Within r²SCAN, hexagonal Ti₂WB₆ in P6/mmm is found to have a cell volume (Z = 1) of 76.59 Å³.
Within PBEsol, tetragonal TiIr₄Al₅ in P4/mmm is found to have a cell volume of 138.9 Å³ and a number of atoms in the cell of 10.
Within PBEsol, monoclinic GaAlP₂ in P2/m is found to have a cell volume of 165.0 Å³ and a number of formula units Z of 2.
TiSiC2 in P63mc was studied in PBE, where its cell volume (Z = 2) equals 94.61 Å³.